According to PBE0, InAl5As4Sb2 (#156) has a volume of the conventional unit cell (Z = 1) of 308.2 Å³.

According to DFT (r2SCAN), Th2ZrO6 (#15) has a volume of the conventional unit cell (36 atoms) of 493.2 Å³ and a volume per atom of 13.70 Å³.